Simulation summary

Within DFT-HSE06, ordered Sc₀.₅Al₀.₅N [Cmmm, no. 65] is found to have a mean nearest-neighbour (NN) distance of scandium for a coordination number of 4 of 2.083 Å.